We ran DFT-PBE on Pd₂Pt₂Cd₈Mg₃Zn (space group Fmm2) and found that its conventional cell volume is 1190 Å³, its number of formula units Z is 4 and its volume per atom is 18.59 Å³.
We ran DFT-r2SCAN on CaMgF₄ (space group C2/c) and found that its unit cell volume (Z = 4) is 293.5 Å³.
When CsBi4Te6 (space group C2/m) is calculated with revPBE+D3, the unit-cell volume (Z = 8) is 3146 Å³.
We ran DFT (LDA) on Al2GaTe3 (space group C2/m) and found that its conventional cell volume (24 atoms) is 581.5 Å³.
We ran r2SCAN+rVV10 on BaCaSn (space group Pnma) and found that its unit cell volume is 451.2 Å³ and its number of atoms in the cell is 12.
When Rb₂GeClI₃ (space group Immm) is calculated with DFT-r2SCAN, the volume of the conventional unit cell (14 atoms) is 571.1 Å³.
When CrWN₂ (space group P6̄m2) is calculated with PET-OMat-S (machine-learned potential) (remark: not the ground state), the conventional cell volume is 38.27 Å³, the number of formula units Z is 1 and the volume per atom is 9.568 Å³.
When SiGeO₄ (space group I4̄m2) is calculated with rSCAN, the volume of the conventional unit cell (12 atoms) is 113.9 Å³.
We ran HISS+SOC on CsMgAgS2 (space group Cmme) and found that its cell volume V is 558.6 Å³, its number of atoms in the cell is 20 and its volume per atom is 27.93 Å³.
When LuHf₂Zr (space group Pmm2) is calculated with DFT-PBEsol, the cell volume V (4 atoms) is 91.50 Å³.
When L10 CoNi (space group P4/mmm) is calculated with rev-vdW-DF2, the volume of the conventional unit cell (Z = 1) is 21.20 Å³.
We ran DFT-HSE06 on CsAgPO₄ (space group Cmme) and found that its unit cell volume is 504.0 Å³ and its number of atoms in the cell is 28.
When HfNbC₂ (space group R3̄m) is calculated with DFT-r2SCAN, the cell volume V (hexagonal axes) is 141.7 Å³ and the number of atoms in the cell is 12.
We ran MS-PBEl on CsRbAg₂Te₂ (space group P3̄m1) and found that its cell volume V is 224.9 Å³ and its number of atoms in the cell is 6.
When GaB₃N₂As₂ (space group P3m1) is calculated with PET-OMAD-S (machine-learned potential), the unit-cell volume (8 atoms) is 89.18 Å³ and the volume per atom is 11.15 Å³.
We ran HSE03 on YTiZrIr2 (space group I-4m2) and found that its volume of the conventional unit cell is 205.7 Å³ and its number of atoms in the cell is 10.
When SrSn2As2 (space group C2/m) is calculated with r2SCAN+rVV10, the unit cell volume (10 atoms) is 275.0 Å³ and the volume per atom is 27.50 Å³.
We ran r2SCAN+rVV10 on InNbO₃ (space group R3̄) and found that its volume of the unit cell (hexagonal axes) is 504.9 Å³ and its number of formula units Z is 6.
When ZrHfAlC (space group P-3m1) is calculated with DFT-PBEsol, the unit cell volume (8 atoms) is 133.1 Å³ and the volume per atom is 16.64 Å³.
We ran DFT-r2SCAN on Rh3V2O10 (space group P21/c) and found that its unit cell volume (Z = 2) is 384.3 Å³ and its volume per atom is 12.81 Å³.
We ran r2SCAN+D3(BJ) on Te4As3PSe2 (space group Cm) and found that its cell volume V is 521.5 Å³ and its number of formula units Z is 2.
When Zr₃Cu₃SiGe₂ (space group P6̄2m) is calculated with DFT-HSE06, the cell volume V is 144.4 Å³ and the number of formula units Z is 1.
We ran DFT-PBE on MgZn3O4 (space group Amm2) and found that its unit cell volume is 206.4 Å³ and its number of formula units Z is 2.
When NaPrP2S6 (space group P21/c) is calculated with DFT-r2SCAN, the volume of the conventional unit cell (Z = 4) is 914.4 Å³.